1. AlCrFe2 in P4/mmm: r2SCAN meta-GGA interband contribution to ε2 at 3 eV 19, interband contribution to ε2 at 5 eV 11